Computed values

Ba2Ir2Zn in Immm | r²SCAN | crystallographic density D_x 9.62 g/cm3
Ag2AuF6 in P21/c | r²SCAN | crystallographic density D_x 6.48 g/cm3
Hf15ZrO32 in P1 | r²SCAN | crystallographic density D_x 9.83 g/cm3 | E_hull (compound itself excluded from the hull) 0 meV/atom | E_coh per atom 7.80 eV/atom
CaCuSb in P4/nmm | PBEsol | crystallographic density D_x 5.64 g/cm3 | density of states at the Fermi level 0.16 per eV per atom
AlCr2O6 in P42/mnm | r²SCAN | crystallographic density D_x 4.56 g/cm3 | E_hull (compound itself excluded from the hull) 73 meV/atom | E_coh per atom 5.39 eV/atom | density of states at the Fermi level 0.28 per eV per atom
α-cristobalite SiO2 in P41212 | r²SCAN | crystallographic density D_x 2.32 g/cm3 | E_coh per atom 6.46 eV/atom; vs experiment: density = 2.3 g/cm³ (cristobalite, tetragonal), cohesive energy = 6.4 eV per atom (α-cristobalite)
La2Bi in I4/mmm | r2SCAN+rVV10 | crystallographic density D_x 7.96 g/cm3 | E_coh per atom 4.60 eV/atom | density of states at the Fermi level 0.787 per eV per atom
Ta3Ir4Ti in P4/mmm | r²SCAN | crystallographic density D_x 18.04 g/cm3 | average nearest-neighbor distance ⟨d_NN⟩ 2.750 Å | lattice constant a 2.887 Å | cell length c 15.01 Å | ⟨d⟩ from the Ti site to its 12 NNs 2.737 Å
amorphous Ga0.06Ge0.32Sb0.13Se0.49 | a learned potential | dens. 4.871 g/cm3 | atomic number density 35.793 atoms/nm³ | average coordination 3.051
YAlTa2O8 in P2 | PBEsol | crystallographic density D_x 7.335 g/cm3 | average nearest-neighbor distance ⟨d_NN⟩ 1.940 Å | lattice constant a 4.790 Å | b-axis lattice constant 5.637 Å | cell length c 5.081 Å | β (conventional cell) 91.43 °
MoCo2 in Cmcm | r²SCAN | crystallographic density D_x 9.65 g/cm3
PrAg2Zn3 in P6/mmm | r²SCAN | crystallographic density D_x 8.15 g/cm3 | E_hull (compound itself excluded from the hull) -1 meV/atom | density of states at the Fermi level 0.44 per eV per atom
AlTiO3 in R32 | r²SCAN | crystallographic density D_x 4.29 g/cm3 | E_hull (compound itself excluded from the hull) 77 meV/atom | E_coh per atom 6.52 eV/atom
TmB18C3 in Imma | r²SCAN | crystallographic density D_x 4.02 g/cm3 | E_hull (compound itself excluded from the hull) -27 meV/atom
Ta2Zr2GeSi in P4mm | r²SCAN | crystallographic density D_x 9.985 g/cm3 | average nearest-neighbor distance ⟨d_NN⟩ 2.631 Å | lattice constant a 3.787 Å | cell length c 7.480 Å | ⟨d⟩ from the Zr site to its 8 NNs 2.754 Å
CrRh3O6 in R3 | r²SCAN | crystallographic density D_x 7.32 g/cm3 | E_hull (compound itself excluded from the hull) 18 meV/atom | E_coh per atom 4.95 eV/atom